With r²SCAN, we obtain for Sc2Cu4Zn5 (space group Fmmm) a CIE L* of 82, an a* of 0.00, a yellowness (b*) of 10 and a C* of 10.

Calculations on Sr2IrZn3Sn4 (space group P-4m2, tetragonal) with r²SCAN yield a CIE L* of 80, an a* of -4, a yellowness (b*) of 5 and a C* of 7.

Calculations on Mg5Zn4Al4 (space group I4/m, tetragonal) with r²SCAN yield a CIE L* of 92, an a* of -1, a yellowness (b*) of -2 and a C* of 2.

With r²SCAN, we obtain for La3Zr7Ir4 (space group C2/m, monoclinic) a CIE L* of 77, an a* of 2, a yellowness (b*) of 6 and a C* of 6.

Calculations on Ruddlesden–Popper Sr4Ru3O10 (space group Cmce, orthorhombic) with r²SCAN yield a CIE L* of 46, an a* of 5, a yellowness (b*) of -10 and a C* of 12.

With r²SCAN, we obtain for CaCo3Ga2 (space group P6/mmm, hexagonal) a CIE L* of 77, an a* of 1, a yellowness (b*) of 6 and a C* of 6.

Calculations on Li3Cu4Ga2 (space group P-3m1, trigonal) with r²SCAN yield a CIE L* of 94, an a* of -7, a yellowness (b*) of 24 and a C* of 25.

Calculations on Ti4C2AsS (space group P-6m2, hexagonal) with r²SCAN yield a CIE L* of 75, an a* of 2, a yellowness (b*) of 8 and a C* of 8.

Calculations on PdCu5Ga2 (space group Pbam) with r²SCAN yield a CIE L* of 83, an a* of -1, a yellowness (b*) of 3 and a C* of 3.

Calculations on ScPtP (space group P-62m, hexagonal) with r²SCAN yield a CIE L* of 74, an a* of -2, a yellowness (b*) of 1 and a C* of 2.

Calculations on Pd2PtSb (space group F-43m) with r²SCAN yield a CIE L* of 74, an a* of 14, a yellowness (b*) of 4 and a C* of 14.

With r²SCAN, we obtain for Sr2PtIn6 (space group P-3m1) a CIE L* of 83, an a* of 3, a yellowness (b*) of 9 and a C* of 9.

With r²SCAN, we obtain for Pd6Cu2Au (space group Fmmm, orthorhombic) a CIE L* of 85, an a* of 0.00, a yellowness (b*) of 6 and a C* of 6.

Calculations on Pd6AuZn (space group C2/m, monoclinic) with r²SCAN yield a CIE L* of 84, an a* of 0.00, a yellowness (b*) of 5 and a C* of 5.

With r²SCAN, we obtain for SmRu2CP (space group Cmcm, orthorhombic) a CIE L* of 75, an a* of 0.00, a yellowness (b*) of 0.00 and a C* of 0.00.

With r²SCAN, we obtain for BaLaPd2In4 (space group Amm2, orthorhombic) a CIE L* of 79, an a* of -1, a yellowness (b*) of -1 and a C* of 1.